{"formula": "RhPd14In", "sg": "Amm2", "xc": "r²SCAN", "Js [T]": 0.25, "spin polarization P at the Fermi energy [%]": -60}
{"formula": "As4Se5", "sg": "P2_1/m", "case": "on the lattice of As4S5", "xc": "r2SCAN+D3(BJ)", "calculated bandgap [eV]": 1.2}
{"formula": "MnSiO3", "sg": "C2/c", "xc": "r2SCAN+U", "elastic constant C11 [GPa]": 140, "elastic constant C12 [GPa]": 70.5, "elastic constant C13 [GPa]": 58.7, "elastic constant C22 [GPa]": 117, "elastic constant C23 [GPa]": 79.4, "elastic constant C33 [GPa]": 274}
{"formula": "TiAsTe4", "sg": "C2/m", "xc": "r2SCAN+rVV10", "B0 [GPa]": 36}
{"formula": "fibrous red P", "case": "point defect Cu(i), in the growth that favours it most", "xc": "r2SCAN+rVV10 with HSE06 band edges", "charge-state +1 formation energy (EF at the VB maximum) [eV]": -0.28, "charge-state 0 formation energy (EF at the VB maximum) [eV]": 1.88, "charge-state -1 formation energy (EF at the VB maximum) [eV]": 3.89}
{"formula": "LaPI", "sg": "C2/m", "xc": "r2SCAN+rVV10", "E_hull [meV per atom]": 70, "cohesive energy [eV atom⁻¹]": 4.63, "density [g/cm³]": 4.66, "ΔEf with SOC [eV atom⁻¹]": -1.543}
{"formula": "Cu2AuGa", "sg": "I-4m2", "xc": "r²SCAN", "density of states at the Fermi energy [per eV per atom]": 0.30}
{"formula": "LaCoSi3", "sg": "I4mm", "xc": "r²SCAN", "pressure coefficient of the highest-frequency mode [cm-1/GPa]": 4.7, "mode Grüneisen parameter γ of the highest optical phonon": 1.61, "minimum mode Grüneisen parameter γ_min (ω ≥ 50 cm-1)": 1.42, "B0 [GPa]": 120}
{"formula": "Cu2CdSnTeSe3", "sg": "Cm", "case": "Cu vacancy, in the growth that favours it most", "xc": "r2SCAN+rVV10 with HSE06 band edges", "charge-state 0 formation energy (EF at the VB maximum) [eV]": 0.53, "charge-state -1 formation energy (EF at the VB maximum) [eV]": 0.57}
{"formula": "Sb2Te3", "sg": "P-3m1", "xc": "r2SCAN+rVV10 shifted to the HSE06 gap", "n(0)": 5.62, "clamped-ion dielectric permittivity ε(∞)": 31.6, "refractive index n (λ = 589 nm)": 5.71, "Δn (long-wavelength limit)": 0.506, "Δn(589 nm)": 2.778, "optical absorption edge at 1 μm⁻¹ (direct transitions only) [eV]": 0.74, "experiment": "Sb2Te3 (R-3m): electronic permittivity = 51 (in the basal plane, 300 K, infrared reflectance); Sb2Te3 (trigonal, R-3m): refractive index = 9"}
{"formula": "La3Y3Zn3AlIn2", "sg": "Imm2", "xc": "r²SCAN", "min. optical phonon freq. at Γ (imag. as negative) [1/cm]": 38.32}
{"formula": "Zr2RhGe", "sg": "P2_1/m", "xc": "r²SCAN", "electronic DOS in a window of about ±0.2 eV centered on the Fermi energy [states/eV per atom]": 0.800}
{"formula": "Li2TlP", "sg": "Fm-3m", "xc": "r2SCANh", "volume [A^3/atom]": 18}
{"formula": "Ca2NAt", "sg": "R-3m", "xc": "r²SCAN", "shortest Ca–N distance [Å]": 2.52, "shortest Ca–At distance [Å]": 3.37}
{"formula": "ordered K1.5Na0.5ZnSn", "sg": "Pm", "case": "119Sn Mössbauer spectrum", "xc": "r²SCAN", "mean isomer shift δ with respect to CaSnO3 or SnO2 [mm/s]": 1.99}
{"formula": "La2MnZnN", "sg": "P4/mmm", "xc": "r²SCAN", "unscreened Drude ħω_p [eV]": 2.78, "unscreened plasma energy (minimum over polarisation directions) [eV]": 2.46, "lowest plasmon energy ħω_pl [eV]": 11.91, "−ε1/ε2 at 633 nm": 0.21, "absorptance averaged over the solar spectrum in the opaque limit [%]": 42, "luminous transmittance T_lum for a 10 nm thin film [%]": 31}
{"formula": "MgScAu2", "sg": "P63/mmc", "case": "neutral Mg vacancy, 32-atom cell", "xc": "v2-sregTM", "electronic DOS in a window of about ±0.4 eV centered on the Fermi energy [states/eV per atom]": 0.586}
{"formula": "SmBi2O4Cl", "sg": "P4/mmm", "xc": "r²SCAN", "conduction-band Fröhlich electron–phonon coupling constant": 1.54, "electron-polaron binding energy Eb [meV]": 72, "polaronic electron mass [m0]": 0.39, "dimensionless Fröhlich hole–phonon coupling constant": 3.12, "polaron binding energy Ep (holes) [meV]": 150, "hole-polaron mass m_pol [m0]": 2.4}
{"formula": "ordered Zr0.5Ti0.5Si", "sg": "P2_1/m", "xc": "HSE06", "calculated bandgap [eV]": 0.0}
{"formula": "MgZrIrIn", "sg": "F-43m", "xc": "SevenNet-0 (machine-learned potential)", "longitudinal wave velocity of the polycrystalline aggregate [km/s]": 4.055, "shear sound speed (polycrystalline) [km/s]": 1.161, "θD from elastic constants [K]": 148.8}
{"formula": "BaCuSeF", "sg": "P4/nmm", "case": "point defect V(F)", "xc": "r2SCAN with HSE06 band edges", "zero-phonon transition energy for hole capture by the q = 0 defect [eV]": 1.67, "Franck–Condon shift for hole capture at charge 0 [eV]": 0.53, "mean phonon energy Eph for capture of a hole by the 0 charge state [meV]": 20, "Huang–Rhys factor S (lower bound, hole capture, q = 0)": 26.8, "classical hole capture barrier (q = 0) [eV]": 0.60, "peak photon energy emitted if hole capture by the 0 charge state is radiative [eV]": 1.14}
{"formula": "CdZn4Se5", "sg": "I-4m2", "case": "at 300 K", "xc": "r²SCAN", "cubic anharmonic force as a percentage of the harmonic force at classical thermal displacements": 21, "100 × τ_4ph⁻¹/τ_total⁻¹ for heat-carrying modes": 18, "percentage of lattice thermal conductivity from wave-like tunnelling": 2}
{"formula": "CsCdMnCl5", "sg": "C2/c", "xc": "r2SCAN+U+rVV10", "shortest Mn–Cl distance [Å]": 2.37, "shortest Cd–Cl distance [Å]": 2.50, "shortest Cs–Cl distance [Å]": 3.33}
{"formula": "ordered BaZr0.5Ti0.5O3", "sg": "Fm-3m", "case": "point defect Sb(Ti), 1 in 4", "xc": "PBEsol+DMFT", "max. long-lived d moment (PM state) [Bohr magnetons]": 0.230, "largest instantaneous d-shell magnetic moment [Bohr magnetons]": 1.198}
{"formula": "Ta2WSi6", "sg": "C222", "xc": "r²SCAN", "imaginary dielectric function ε2 (interband only) at 3 eV": 23, "imaginary dielectric function ε2 (interband only) at 5 eV": 22}
{"formula": "C10H28Cl4P4Si", "sg": "P-1", "xc": "r2SCAN+rVV10", "elastic constant C11 [GPa]": 14.7, "elastic constant C12 [GPa]": 6.9, "elastic constant C13 [GPa]": 10.9, "elastic constant C22 [GPa]": 15.5, "elastic constant C23 [GPa]": 10.9, "elastic constant C33 [GPa]": 19.8}
{"formula": "Ga2GeTe", "sg": "I-42d", "case": "electrons", "xc": "HSE06 + spin-orbit coupling", "(S²σ/τ)_max at T = 300 K subject to abs(S) ≥ 100 μV/K [×10¹⁰ W/(m K² s)]": 14, "(S²σ/τ)_max at T = 600 K subject to abs(S) ≥ 100 μV/K [×10¹⁰ W/(m K² s)]": 53}
{"formula": "Y2MnCrO6", "sg": "P2_1/c", "case": "at 300 K", "xc": "r2SCAN+U", "cubic anharmonic force as a percentage of the harmonic force at classical thermal displacements": 13, "100 × τ_4ph⁻¹/τ_total⁻¹ for heat-carrying modes": 5, "percentage of lattice thermal conductivity from wave-like tunnelling": 6}
{"formula": "orthorhombic CaNb2O4(100)/cubic RuSe2(100) heterojunction", "xc": "r2SCAN+rVV10 with HSE06 band edges", "valence band discontinuity ΔEv (positive if higher in CaNb2O4) [eV]": 0.80, "conduction band discontinuity ΔEc (positive if higher in CaNb2O4) [eV]": 1.67}
{"formula": "CuInZrTe3", "sg": "P2_1/m", "xc": "r2SCAN shifted to the HSE06 gap + spin-orbit coupling", "calculated optical absorption onset relative to Eg [eV]": 0.24, "optical absorption edge at 10 μm⁻¹ (direct transitions only) [eV]": 0.80, "α_direct at λ = 589 nm [per μm]": 41, "ideal solar conversion efficiency of a 0.5 micron thick PV cell without phonon-assisted absorption [%]": 0.8}
{"formula": "V3Te2Se4", "sg": "Cm", "case": "+2% uniaxial strain along [010]", "xc": "r2SCAN+D3(BJ)", "volume [A^3/atom]": 21}
{"formula": "CdBe4Te5", "sg": "I-4m2", "xc": "r2SCAN and r2SCAN+rVV10", "clamped-ion dielectric permittivity ε(∞)": 7.10, "ε0 − ε∞": 1.89, "optical refractive index": 2.67, "linear birefringence": 0.043, "electronic zero-frequency reflectivity R(0)": 0.206, "electronic polarizability [Å³ per formula unit]": 39.3}